compound & symmetry & case & functional & remark & result \\
\hline
(213)-oriented Zr$_{4}$W$_{3}$Re$_{5}$ surface & Amm2, orthorhombic & - & r²SCAN & - & specific surface energy 3.04 J/m2 \\
IrB$_{3}$ & P-6m2, hexagonal & - & r²SCAN & - & Ir 5d partial density of states at the Fermi level per eV per Ir atom 0.89; B 2p partial density of states at the Fermi level per eV per B atom 0.15 \\
(101)-oriented SrBiO$_{2}$Br surface & Cmcm, orthorhombic & SrBiO$_{2}$Br-terminated, with SrBiO$_{2}$Br beneath, from the bulk band edges & HSE & - & surface ionization potential 5.59 eV \\
Zr(AsO$_{4}$)F & C2/m, monoclinic & at 300 K & r²SCAN & - & a-axis lattice thermal conductivity 5.0 W/(m·K); κ$_{L}$ along b 4.3 W/(m·K); lattice thermal conductivity along [001] 4.2 W/(m·K) \\
CoMnAlO$_{4}$ & P4$_{1}$22, tetragonal & at 300 K & r²SCAN+U & - & κ$_{L}$ ∥ a (within one 100 nm grain) 8.6 W/(m·K); κ$_{L}$ along b in a single 100 nm grain 8.6 W/(m·K); grain-interior phonon thermal conductivity parallel to c at 100 nm grain size 7.5 W/(m·K) \\
KTh$_{2}$V$_{3}$O$_{12}$ & C2/c, monoclinic & - & r²SCAN & - & size of the Th NMR quadrupolar coupling C$_{Q}$ 2895 MHz; maximum thorium nuclear quadrupole resonance (NQR) frequency 830 MHz \\
LaAg8Al4 & I4/mmm & (110) surface, ending in half a plane of Al over 2 Ag & r²SCAN & - & scalar surface stress ½ Tr f (positive if tensile) 1.0 N/m \\
(001)-oriented Rh$_{2}$Zn surface & I4/mmm, tetragonal & 21.9 Å film & r²SCAN & - & specific surface energy 2.76 J/m2 \\
Nb(110)/CaO(001) & - & - & r²SCAN+rVV10 with HSE06 band edges & - & electron Schottky barrier 1.34 eV \\
TiNbCr & Imma, orthorhombic & - & r²SCAN & - & single-crystal elastic constant C11 181 GPa; single-crystal elastic constant C12 85.1 GPa; single-crystal elastic constant C13 71.5 GPa; single-crystal elastic constant C22 214 GPa; single-crystal elastic constant C23 107 GPa; single-crystal elastic constant C33 159 GPa \\
Hf$_{5}$NbRu$_{4}$ & P4/mmm, tetragonal & - & r²SCAN & - & unscreened Drude plasma frequency ħω_p 4.14 eV; smallest principal Drude plasma energy ħω_p 3.04 eV; lowest volume plasmon energy E$_{p}$ 13.35 eV; absorptance averaged over the solar spectrum in the opaque limit 44 %; light transmittance τ$_{v}$ of a 10 nm layer 22 %; bandwidth of hyperbolic dispersion 0.00 eV \\
ordered SnMgSe$_{0.5}$Te$_{1.5}$ & R-3m, rhombohedral & - & r²SCAN & - & E$_{form}$ -0.67 eV/atom \\
SrHOBr & P6$_{3}$mc, hexagonal & point defect Cl$_\text{O}$, 1 in 8 & HSE & doubtful: differences from other cells or methods may come from unequal k-meshes, smearings or other settings & maximum site-projected spin moment 0.350 μB \\
ErBiGeO$_{5}$ & Pbca, orthorhombic & - & r²SCAN shifted to the HSE06 gap & - & n$_{a}$(589 nm) 2.06; real part of the refractive index for E ∥ b at 589 nm 2.05; real part of the refractive index for E ∥ c at 589 nm 2.05 \\
In$_{2}$Al$_{2}$NSb$_{3}$ & Pmm2, orthorhombic & - & HSE & - & computed E$_{gap}$ 0.00 eV \\
Zn$_{7}$Al$_{2}$Ge$_{7}$As$_{16}$ & P-4, tetragonal & no spin & HSE & - & crystallographic density D$_{x}$ 5.04 g cm⁻³ \\
MnSn$_{4}$Te$_{4}$Se & I4, tetragonal & - & MACE-MPA-0 (machine-learned potential) & - & c$_{44}$ 9.90 GPa; maximum zone-centre phonon frequency ω$_{max}$ of the modelled cell 153.8 cm^-1; ΔE$_{mix}$ vs. I4 MnSn$_{4}$Te$_{5}$ and I4 MnSn$_{4}$Se$_{5}$ -2.640 meV atom⁻¹; Poisson's ratio (Hill) 0.297; polycrystalline longitudinal sound velocity 3.172 km s⁻¹; transverse sound velocity v$_{t}$ of the polycrystalline aggregate 1.704 km s⁻¹ \\
Ca$_{2}$AlMoO$_{6}$ & P2$_{1}$/c, monoclinic & - & HSE & - & magnitude of the largest Mo magnetic moment within atomic spheres 0.51 μB \\
SrBiBO$_{4}$ & C2/m, monoclinic & on the lattice of BaBiBO4 & r²SCAN & - & min. optical phonon freq. at Γ (imag. as negative) 20.35 cm^-1; one-third of the trace of the high-frequency dielectric tensor 3.608; orientationally averaged refractive index in the long-wavelength limit 1.899 \\
Cs$_{2}$VCl$_{4}$F$_{2}$ & C2/m, monoclinic & - & r²SCAN+U+rVV10 & - & conduction-band effective mass 19° off the bc-plane normal 46 mₑ \\
iron thioindate & I-42m, tetragonal & - & r²SCAN+rVV10 & - & single-crystal elastic constant C11 52.1 GPa; single-crystal elastic constant C12 35.2 GPa; single-crystal elastic constant C13 30.2 GPa; single-crystal elastic constant C33 53.0 GPa; single-crystal elastic constant C44 28.2 GPa; single-crystal elastic constant C66 34.0 GPa \\
C5H3NOS & P21/c & - & r²SCAN+rVV10 & - & energy separation ΔE to the next valence band 0.00 eV \\
LaIrF$_{7}$ & P2$_{1}$/c, monoclinic & - & r²SCAN & - & average self-force constant of La 213 N/m; average self-force constant of Ir 811 N/m; average self-force constant of F 137 N/m \\
Ba2Mg3AuSn4 & P-4m2 & - & r²SCAN & - & Ba 5d partial density of states at the Fermi level per eV per Ba atom 0.28; Au 5d partial density of states at the Fermi level per eV per Au atom 0.16; Sn 5s partial density of states at the Fermi level per eV per Sn atom 0.027; Sn 5p partial density of states at the Fermi level per eV per Sn atom 0.51 \\